Computed values

r2SCAN+rVV10 predicts that Cs2NaAlF6 (Fm-3m) has a volume of the unit cell of 620.0 Å³, a number of formula units Z of 4 and a volume per atom of 15.50 Å³.
rev-vdW-DF2 predicts that TaOI2 (C2/m) has a volume of the unit cell (Z = 4) of 431.8 Å³.
DFT (r2SCAN) gives TaWN2 (Cmc2_1) a volume of the unit cell (16 atoms) of 167.5 Å³ and a volume per atom of 10.47 Å³.
BLYP gives Al2BAs3 (P3m1) a volume of the unit cell (6 atoms) of 130.3 Å³.
rev-vdW-DF2 predicts that WMnS2Se2 (P3m1) has a volume of the unit cell (Z = 1) of 110.3 Å³.
r2SCAN+rVV10 predicts that Pd(AsF6)2 (P-1) has a volume of the unit cell of 183.8 Å³ and a number of formula units Z of 1.
DFT (PBEsol) predicts that La2CoAg (R-3m) has a volume of the unit cell (hexagonal axes) of 307.0 Å³, a number of atoms in the cell of 12 and a volume per atom of 25.59 Å³.
r2SCAN+rVV10 predicts that NiCoMnMo4B7N7SeS7Cl6 (P-3) has a volume of the unit cell (Z = 2) of 1132 Å³ and a volume per atom of 16.17 Å³.
r2SCAN+rVV10 gives NbAl2 (Pmmn) a volume of the unit cell (Z = 2) of 101.3 Å³.
DFT (r2SCAN) gives Ta10SiGe (C2/m) a volume of the unit cell of 416.1 Å³ and a number of formula units Z of 2.
r2SCAN+rVV10 predicts that Nb2Ni3P4 (P-3m1) has a volume of the unit cell of 123.5 Å³, a number of formula units Z of 1 and a volume per atom of 13.72 Å³.
DFT (PBEsol) gives Heusler ZrNi2Ga (Fm-3m) a volume of the unit cell (16 atoms) of 219.6 Å³ and a volume per atom of 13.72 Å³.
r2SCAN+U predicts that FeTi15O32 (I-4m2) has a volume of the unit cell of 1098 Å³ and a number of formula units Z of 2.
DFT (r2SCAN) gives PtAuZnGa3 (P4/nmm) a volume of the unit cell of 215.0 Å³ and a number of formula units Z of 2.
DFT (PBE) predicts that ScCuS2 (P3m1) has a volume of the unit cell (4 atoms) of 73.49 Å³ and a volume per atom of 18.37 Å³.
DFT (PBEsol) predicts that ReOs (Pmma) has a volume of the unit cell of 56.79 Å³ and a number of formula units Z of 2.
BLYP predicts that Cd2HgZnTe4 (P3m1) has a volume of the unit cell of 298.9 Å³ and a number of formula units Z of 1.
MACE-MPA-0 (machine-learned potential) predicts that Sr6Ga2O (Fm-3m) has a volume of the unit cell (Z = 4) of 1147 Å³.
DFT (PBEsol) gives SrMgFeH6 (F-43m) a volume of the unit cell of 328.3 Å³ and a number of atoms in the cell of 36.
hybrid DFT (HSE06) gives ScAgSn (P-6m2) a volume of the unit cell of 63.03 Å³, a number of formula units Z of 1 and a volume per atom of 21.01 Å³.
DFT (r2SCAN) predicts that BiCd2O2(PO4) (Pnma) has a volume of the unit cell (40 atoms) of 558.4 Å³.
r2SCAN+rVV10 gives LaBi3 (Pm-3m) a volume of the unit cell (4 atoms) of 123.2 Å³.
DFT (r2SCAN) gives FeRh4Ir (P4/mmm) a volume of the unit cell (6 atoms) of 81.48 Å³.
PBE+U predicts that Eu8CoAl3 (P6_3mc) has a volume of the unit cell (24 atoms) of 783.8 Å³.